First-principles data

At the r2SCAN, at 300 K with vibrations level, ZnGeTeO6 in #149 shows an equilibrium volume at 300 K (r2SCAN + phonons) of 10.92 Å^3/atom.

At the r2SCAN, at 300 K with vibrations level, hafnium cobalt tin antimonide (Hf2Co2SnSb) in #115 shows an equilibrium volume at 300 K (r2SCAN + phonons) of 18.69 Å^3/atom.